Crystal; Symmetry; Functional; Result
IrAs3; Im-3; SCAN; "conventional cell volume 607.4 Å³; number of atoms in the cell 32; volume per atom 18.98 Å³"
BaSrMgWO6; F-43m; hybrid DFT (HSE06); "conventional cell volume 513.6 Å³; number of atoms in the cell 40"
Ag2HgSI2; Cmc21; r2SCAN+rVV10; "conventional cell volume 735.6 Å³; number of atoms in the cell 24"
Y6C3Te2; C2/m; r2SCAN+rVV10; "conventional cell volume 512.6 Å³; number of atoms in the cell 22"
BeZnSe2; Pm; DFT (r2SCAN); conventional cell volume (4 atoms) 79.54 Å³
MnUO4(CO3); P2; r2SCAN+rVV10; "conventional cell volume 805.2 Å³; number of formula units Z 6"
RbFeTcO5; C2/m; r2SCAN+U; "conventional cell volume 460.8 Å³; number of formula units Z 4"
ScTi2AlGe; P4/nmm; DFT-PBE; "conventional cell volume (10 atoms) 177.2 Å³; volume per atom 17.72 Å³"
Y3MgZnGa; Cm; DFT (r2SCAN); "conventional cell volume (12 atoms) 287.2 Å³; volume per atom 23.93 Å³"
La2RuAlO6; I4/m; MACE-MPA-0 (machine-learned potential); "conventional cell volume 238.9 Å³; number of atoms in the cell 20; volume per atom 11.94 Å³"
Ba2TiSnO6; P4/mmm; DFT (r2SCAN); "conventional cell volume 134.6 Å³; number of formula units Z 1"
Cs3H2F; Immm; r2SCAN+SOC; conventional cell volume (Z = 2) 362.1 Å³